Simulation summary

Gd2S3-type scandia was studied in HSE06, where its enthalpy of formation equals -3.6 eV atom⁻¹. In experiments on Sc2O3 (C-type, Ia-3), the formation enthalpy is -1906 kJ/mol.

Within GGA-PBEsol, Mg3Zn3S4Se2 (P3m1) is found to have a bulk modulus B of 63 GPa.

Within r²SCAN, Ca2Co5B4 (Fmmm) is found to have an ε2^inter(3 eV) of 9.6 and an ε2^inter(5 eV) of 7.0.

A Ga-on-Sb antisite defect (Ga_{Sb}) in gallium antimonide (at the chemical potential limit most favorable to the defect) was studied in r2SCAN+rVV10 with HSE06 band edges (remark: further charges may be stable), where its defect formation energy at the valence band maximum (q = 0) equals 1.03 eV, its defect formation energy at the valence band maximum (q = -1) equals 1.16 eV and its defect formation energy at the valence band maximum (q = -2) equals 1.42 eV.

BeAl2GeN4 (#31) (wavelength: 193, thickness: 2000, diameter: 80, bias: 5, gap: HSE06, bands: semilocal) was studied in AMSET (on r2SCAN's bands), where its electron mobility (μe) in the PD equals 810.8 cm² V⁻¹ s⁻¹ and its mobility μp of holes in the photodiode material equals 82.9 cm² V⁻¹ s⁻¹.

IrPtRu2Ni4Si4 (#107) was studied in GGA-PBEsol, where its DOS near EF (about ±0.4 eV) equals 0.837 states/eV per atom, its spin polarization near EF equals -1.93 %, its highest Γ-point phonon frequency of the simulation cell equals 439.0 cm^-1 and its maximum spin magnetic moment on a single atom equals 0.145 μB.

NaSrIrH6 (F-43m) was studied in GGA-PBEsol, where its static dielectric constant equals 8.

Within Boltzmann equation in r2SCAN+rVV10, with S's mass set to 127.6, Cu2CdSnTe3S (#8) (temperature: 300, mass of: S, mass: 127.6) is found to have a r2SCAN Boltzmann-transport lattice thermal conductivity κ_lat at 300 K, averaged over x, y and z, with the mass of one element artificially changed of 3.98 W/(m·K), a phonon thermal conductivity κph in the highest-κ direction at 300 K, from the Boltzmann equation with r2SCAN and a modified mass for one element of 4.43 W/(m·K), a r2SCAN BTE phonon thermal conductivity κph in the direction of poorest heat conduction at 300 K, with one element assigned a different mass of 3.34 W/(m·K), a ratio of maximum to minimum directional lattice thermal conductivity at 300 K from the Boltzmann transport equation with r2SCAN and an altered atomic mass for one element of 1.33, a mean phonon thermal conductivity of the isotopically pure crystal at 300 K from the Boltzmann transport equation in r2SCAN, with the mass of one element altered of 4.02 W/(m·K) and a r²SCAN BTE mode-averaged phonon linewidth normalized by frequency at 300 K with mass substitution on one element of 2.34 %.

Within r²SCAN, intermetallic Ag3Zn12Ga (#123) is found to have a width of the hyperbolic region of 0.00 eV and an average interband ε₂ between 800 and 2500 nm of 65.

Within r2SCAN+rVV10, IrPd2 (Cmcm) is found to have an adhesion energy per unit area on MgO(001) at the r²SCAN+rVV10 level of 1.03 J/m2, an interfacial energy with MgO(001) (r2SCAN+rVV10) of 2.67 J/m2 and a wetting ratio with the (001) surface of MgO calculated using r2SCAN with rVV10 nonlocal correlation of 0.21.

Within r²SCAN, intermetallic Pd6ZnBi (#123) is found to have a reflectivity (450 nm) of 65 %, a reflectivity (550 nm) of 66 %, a reflectivity (633 nm) of 66 % and a reflectivity (650 nm) of 66 %.

Within r²SCAN, intermetallic Mg3VRh4 (#123) is found to have a resistivity–mean free path product along the worst axis of 49.4 ×10⁻¹⁶ Ω m².